Simulation summary

r2SCAN gives Zr$_3$ZnAl$_2$ (space group P4/mmm) an interband part of Im ε(ω) at a photon energy of 0.5 eV of 54, an interband part of Im ε(ω) at a photon energy of 0.75 eV of 31, an interband part of Im ε(ω) at a photon energy of 1 eV of 32, an interband part of Im ε(ω) at a photon energy of 1.25 eV of 24, an interband part of Im ε(ω) at a photon energy of 1.5 eV of 19 and an interband part of Im ε(ω) at a photon energy of 2 eV of 17.

r2SCAN gives LaYGe (space group I4/mmm) an interband part of Im ε(ω) at a photon energy of 3 eV of 11 and an interband part of Im ε(ω) at a photon energy of 5 eV of 11.

r2SCAN gives Mg3AgIn (space group Pm-3m) an interband part of Im ε(ω) at a photon energy of 0.5 eV of 63, an interband part of Im ε(ω) at a photon energy of 0.75 eV of 98, an interband part of Im ε(ω) at a photon energy of 1 eV of 76, an interband part of Im ε(ω) at a photon energy of 1.25 eV of 56, an interband part of Im ε(ω) at a photon energy of 1.5 eV of 31 and an interband part of Im ε(ω) at a photon energy of 2 eV of 21.

r2SCAN predicts that BaIr2Si2 (space group I4/mmm) has an interband part of Im ε(ω) at a photon energy of 3 eV of 12 and an interband part of Im ε(ω) at a photon energy of 5 eV of 6.4.

r2SCAN predicts that RhIr$_2$Zn$_5$ (space group I4/mmm) has an interband part of Im ε(ω) at a photon energy of 3 eV of 10 and an interband part of Im ε(ω) at a photon energy of 5 eV of 10.

r2SCAN gives Zr6Rh5Au (space group Immm) an interband part of Im ε(ω) at a photon energy of 0.5 eV of 125, an interband part of Im ε(ω) at a photon energy of 0.75 eV of 50, an interband part of Im ε(ω) at a photon energy of 1 eV of 31, an interband part of Im ε(ω) at a photon energy of 1.25 eV of 23, an interband part of Im ε(ω) at a photon energy of 1.5 eV of 16 and an interband part of Im ε(ω) at a photon energy of 2 eV of 8.8.

r2SCAN gives Sc3P2S (space group Immm) an interband part of Im ε(ω) at a photon energy of 0.5 eV of 3.6, an interband part of Im ε(ω) at a photon energy of 0.75 eV of 1.2, an interband part of Im ε(ω) at a photon energy of 1 eV of 0.60, an interband part of Im ε(ω) at a photon energy of 1.25 eV of 1.1, an interband part of Im ε(ω) at a photon energy of 1.5 eV of 3.6 and an interband part of Im ε(ω) at a photon energy of 2 eV of 6.7.

r2SCAN gives LuTl$_3$ (space group Pm$\bar{3}$m) an interband part of Im ε(ω) at a photon energy of 0.5 eV of 147, an interband part of Im ε(ω) at a photon energy of 0.75 eV of 59, an interband part of Im ε(ω) at a photon energy of 1 eV of 43, an interband part of Im ε(ω) at a photon energy of 1.25 eV of 34, an interband part of Im ε(ω) at a photon energy of 1.5 eV of 24 and an interband part of Im ε(ω) at a photon energy of 2 eV of 14.